Computed values

Compound	Symmetry	Case	Theory	Result
delafossite ScCuO2	R-3m, rhombohedral	-	LDA	entropy at 298.15 K 87.36 J/(mol K)
CaGaSnH	P3m1	-	PET-OMAD-S (machine-learned potential)	lowest zone-centre optic mode frequency (negative when imaginary) 133.9 cm-1; average linear thermal expansion coefficient at 300 K 16.70 ×10⁻⁶ K⁻¹; linear thermal expansion coefficient perpendicular to the c axis at 300 K 17.52 ×10⁻⁶ K⁻¹; CTE ∥ c at 300 K 15.04 ×10⁻⁶ K⁻¹; macroscopic Grüneisen parameter at 300 K 1.214; constant-pressure heat capacity at 300 K 83.08 J/(mol K)
Ba2CdWO6	I4/m, tetragonal	-	PBEsol, harmonic	phonon zero-point energy (ZPE) with the PBEsol functional 51.7 meV atom⁻¹; PBEsol vibrational entropy S_vib at 298 K 275 J/(mol K)
Cd2ZnSe3	I-4m2, tetragonal	-	GGA-PBEsol	lowest zone-centre optic mode frequency (negative when imaginary) 41.36 cm-1; average linear thermal expansion coefficient at 300 K 5.129 ×10⁻⁶ K⁻¹; macroscopic Grüneisen parameter at 300 K 0.566; constant-pressure heat capacity at 300 K 144.06 J/(mol K); entropy at 298.15 K 245.46 J/(mol K)
Co3S8	R-3, rhombohedral	double counting: fixed, kelvin: 600	PBEsol+DMFT at 600 K with a fixed double counting	relative DMFT spectral weight of the magnetic ions at the poorer gap edge (taken as 0 for no gap or a gap set by a wide band) 0.0 %; electronic heat capacity coefficient by DMFT 15 mJ/(mol K²)
lithium metavanadate (LiVO3)	Cmce, orthorhombic	-	PBEsol, harmonic, at constant volume	constant-volume heat capacity at 298 K (PBEsol, harmonic approximation) 90.5 J/(mol K)
KMnVO4	Pca2_1, orthorhombic	-	a learned potential, harmonic, on a structure that the potential relaxed and DFT didn't	MLIP ratio of the top to the bottom of the first phonon gap (1 if gapless) 1.04; zero-point vibrational energy (ZPVE) from a machine-learning interatomic potential 63.1 meV atom⁻¹; harmonic lattice entropy at 298 K from ML force field phonons 175.0 J/(mol K)
Pt2Al3	P-3m1	-	GGA-PBEsol	lowest zone-centre optic mode frequency (negative when imaginary) 111.3 cm-1; average linear thermal expansion coefficient at 300 K 9.042 ×10⁻⁶ K⁻¹; macroscopic Grüneisen parameter at 300 K 1.902; constant-pressure heat capacity at 300 K 115.25 J/(mol K); entropy at 298.15 K 148.35 J/(mol K)